Simulation summary

| crystal | symmetry | theory | result |
|---|---|---|---|
| rock-salt thorium monosulfide | - | LDA | unit cell volume 179.2 Å³; number of atoms in the cell 8 |
| AlCdSbSe | R3m, no. 160 | LDA | cell volume (hexagonal axes) 330.5 Å³; number of formula units Z 3 |
| zinc-blende indium phosphide | - | rSCAN | unit cell volume 205.2 Å³; number of atoms in the cell 8; volume per atom 25.65 Å³ |
| rock-salt NbC | Fm-3m | rVV10 | unit cell volume 92.16 Å³; number of atoms in the cell 8; volume per atom 11.52 Å³ |
| A15 vanadium-gallium | - | PBE | unit cell volume 109.7 Å³; number of atoms in the cell 8 |
| CsAuO | I4/mmm | BEEF-vdW | volume of the conventional unit cell 698.8 Å³; number of atoms in the cell 24 |
| F$_{2}$OPb$_{2}$ | Pnma, no. 62 | r2SCAN+rVV10 | unit cell volume 358.0 Å³; number of atoms in the cell 20 |
| Al$_{6}$B$_{8}$Be$_{2}$O$_{27}$Sr$_{4}$ | R32, no. 155 | r2SCAN | cell volume V (hexagonal axes, Z = 3) 1992 Å³ |
| LiCaGaN2 | P21/c | r2SCAN+D4 | unit cell volume (20 atoms) 231.8 Å³ |
| KBiZr2O6 | I-42m | r2SCAN | unit-cell volume 274.9 Å³; number of atoms in the cell 20 |
| Cs3Al3Ti4SiO16 | P-42m | r2SCAN | cell volume V 539.5 Å³; number of formula units Z 1 |
| AlGeMg | P4/nmm, no. 129 | r2SCAN | unit cell volume 110.0 Å³; number of atoms in the cell 6 |
| ordered Sc$_{0.8}$Al$_{0.2}$N | Immm, no. 71 | r2SCAN | conventional cell volume (20 atoms) 216.2 Å³; volume per atom 10.81 Å³ |
| GeRhZr$_{2}$ | P2$_{1}$/m, no. 11 | MS0 | volume of the unit cell (Z = 2) 149.9 Å³ |
| Au$_{3}$La | P4/mmm, no. 123 | PBEsol | cell volume V 86.00 Å³; number of formula units Z 1 |
| FrNbS$_{4}$Tl$_{2}$ | I$\bar{4}$2m, no. 121 | r2SCAN+D3(BJ)-ATM | unit cell volume 509.2 Å³; number of formula units Z 2 |